[PBEsol] orthorhombic Al2NiPt4Ge3 (space group Amm2): volume of the conventional unit cell = 290.9 Å³, number of formula units Z = 2, volume per atom = 14.55 Å³
[SOGGA] orthorhombic In5As3S3 (space group Pmm2): volume of the unit cell (11 atoms) = 306.2 Å³
[r2SCAN] NiAuGe2 (space group P-3m1): cell volume (Z = 1) = 64.80 Å³
[PBE] cubic RuY (space group Pm-3m): cell volume V = 39.50 Å³, number of formula units Z = 1, volume per atom = 19.75 Å³
[PBEsol] orthorhombic OsWV4 (space group Cmmm): unit cell volume (Z = 2) = 160.8 Å³, volume per atom = 13.40 Å³
[PBEsol] trigonal Al2GaAs3 (space group P3m1): unit-cell volume (12 atoms) = 274.3 Å³
[MACE-MPA-0+D3(BJ) (machine-learned potential)] CdHg2S3 (space group I-4m2): unit-cell volume = 310.1 Å³, number of formula units Z = 2
[HSE06+D3] trigonal Zn3SiO2F6 (space group P-3m1): unit cell volume = 149.8 Å³, number of formula units Z = 1
[PBE] cubic In4Sb3As (space group P-43m): cell volume = 277.6 Å³, number of formula units Z = 1
[r2SCAN] tetragonal Cu2TmTbO2Se2 (space group P4mm): unit-cell volume = 129.0 Å³, number of formula units Z = 1, volume per atom = 16.12 Å³
[r2SCAN+D3] tetragonal YB4 (space group P4/mbm): conventional cell volume = 200.4 Å³, number of atoms in the cell = 20
[r2SCAN] hexagonal Ca3PBi (space group P-6m2): volume of the unit cell (5 atoms) = 182.4 Å³
[PET-MAD-S 1.6 (machine-learned potential)] trigonal GaB7N8 (space group P3m1): unit-cell volume = 104.3 Å³, number of formula units Z = 1
[r2SCAN] CaB2O4(I): unit cell volume (28 atoms) = 307.7 Å³
[MACE-MPA-0 (machine-learned potential)] Sr2HfSnO6 (space group I4/m): conventional cell volume (20 atoms) = 275.3 Å³
[r2SCAN+U] cubic Mn4PbSr3O12 (space group Im-3m): unit cell volume = 441.6 Å³, number of formula units Z = 2
[LDA] trigonal RuNb2 (space group P-3m1): cell volume = 94.79 Å³, number of atoms in the cell = 6
[HSE06] triclinic PbSnCd2PSb3 (space group P1): conventional cell volume (Z = 1) = 264.3 Å³, volume per atom = 33.04 Å³
[r2SCAN] orthorhombic Sn2Cr (space group Fddd) (remark: not the ground state; doubtful): cell volume = 1031 Å³, number of atoms in the cell = 48
[PET-MAD-S 1.6 (machine-learned potential)] MgSO4 (space group Cmcm): cell volume (24 atoms) = 264.4 Å³
[OFR2] SrCaAu2In2 (space group P-3m1): cell volume = 149.7 Å³, number of formula units Z = 1
[PBEsol] NiAs-type MgSe (space group P63/mmc): unit cell volume = 81.24 Å³, number of atoms in the cell = 4
[SevenNet-l3i5 (machine-learned potential)] rhombohedral GaInO3 (space group R3c): unit-cell volume (hexagonal axes, 30 atoms) = 345.2 Å³, volume per atom = 11.51 Å³
[r2SCAN+rVV10] triclinic Sm(NH2SO3)3·H2O (space group P-1): cell volume = 518.5 Å³, number of formula units Z = 2
[r2SCAN] tetragonal AlZn2Mg5Ca2 (space group P4/mbm): unit-cell volume = 460.6 Å³, number of formula units Z = 2
[PBEsol] tetragonal K3O4F (space group I4/mmm): unit-cell volume (16 atoms) = 272.7 Å³, volume per atom = 17.04 Å³
[r2SCAN+rVV10] HgAlSbTe (space group R3m): unit cell volume (hexagonal axes, Z = 3) = 379.3 Å³
[HSE12s] tetragonal TaTiGe (space group I4/mmm): unit-cell volume = 202.8 Å³, number of formula units Z = 4
[r2SCAN] TbIr2P (space group Pnma): volume of the conventional unit cell = 262.4 Å³, number of atoms in the cell = 16
[PET-MAD-S 1.6 (machine-learned potential)] rhombohedral Nb2Ti2ZrN5 (space group R3m): cell volume V (hexagonal axes) = 316.7 Å³, number of formula units Z = 3
[r2SCAN] YbLaO3 perovskite: unit cell volume = 295.0 Å³, number of formula units Z = 4, volume per atom = 14.75 Å³
[vdW-DF-cx] rock salt NaI: volume of the unit cell (Z = 4) = 270.1 Å³